Computed values

[GGA-PBEsol] Co9B2CSn3 in P-3m1: volume of the conventional unit cell (15 atoms) = 165.8 Å³
[GGA-PBEsol] YScPd in #189: volume of the conventional unit cell (9 atoms) = 199.9 Å³
[SevenNet-0 (machine-learned potential)] Mg2Hf3TiO10 in #8: volume of the conventional unit cell = 417.7 Å³, number of formula units Z = 2
[GAM] LaCd3Al2 in P6/mmm: volume of the conventional unit cell (Z = 1) = 137.9 Å³, volume per atom = 22.99 Å³
[r²SCAN] Cu2InAlO4 in P2/m: volume of the conventional unit cell (8 atoms) = 94.19 Å³
[GGA-PBE] In2AlGa5N2As6 in Cm: volume of the conventional unit cell (32 atoms) = 686.1 Å³
[r²SCAN] RhZnAl3 in #14: volume of the conventional unit cell = 299.0 Å³, number of atoms in the cell = 20
[r2SCAN+rVV10] delafossite PdCoO2 in R-3m: volume of the conventional unit cell (hexagonal axes, 12 atoms) = 121.5 Å³
[SevenNet-l3i5 (machine-learned potential)] MgHgZn2Se4 in Cm: volume of the conventional unit cell = 420.0 Å³, number of formula units Z = 2
[PET-OMAD-S (machine-learned potential)] K4ZnAsP in #160: volume of the conventional unit cell (hexagonal axes) = 720.7 Å³, number of atoms in the cell = 21
[DFT-LDA] NbV2SiC4 in #156: volume of the conventional unit cell = 91.64 Å³, number of atoms in the cell = 8, volume per atom = 11.46 Å³
[r²SCAN] Li2SnGeS4 in #8: volume of the conventional unit cell = 347.4 Å³, number of atoms in the cell = 16
[rSCAN] Li3TaS4 in #215: volume of the conventional unit cell = 225.2 Å³, number of atoms in the cell = 8
[HSE] Ca2SnSiP4 in #82: volume of the conventional unit cell = 385.6 Å³, number of formula units Z = 2
[r²SCAN] AgAlO2 in P2/m: volume of the conventional unit cell = 175.7 Å³, number of formula units Z = 3
[r²SCAN] Ba2LaCuTiO7 in #107: volume of the conventional unit cell (24 atoms) = 328.3 Å³
[MS2] body-centered cubic Na: volume of the conventional unit cell = 73.82 Å³, number of atoms in the cell = 2, volume per atom = 36.91 Å³
[r2SCAN+rVV10] Au5SbS4 in P-1: volume of the conventional unit cell = 467.2 Å³, number of formula units Z = 2
[r2SCAN+rVV10] TiNb2S4 in #51: volume of the conventional unit cell = 243.6 Å³, number of atoms in the cell = 14, volume per atom = 17.40 Å³
[HSE] Rb2MgGeS4 in I-42m: volume of the conventional unit cell (16 atoms) = 422.5 Å³
[MACE-MPA-0 (machine-learned potential)] GeB2ZrS3O3 in #1: volume of the conventional unit cell = 173.9 Å³, number of atoms in the cell = 10
[r²SCAN] KBaSb in #216: volume of the conventional unit cell = 561.1 Å³, number of atoms in the cell = 12
[HSE06+D3] As2Se3 in #166: volume of the conventional unit cell (hexagonal axes, Z = 3) = 341.9 Å³
[GGA-PBE] LiMgPS4 in #82: volume of the conventional unit cell = 326.8 Å³, number of formula units Z = 2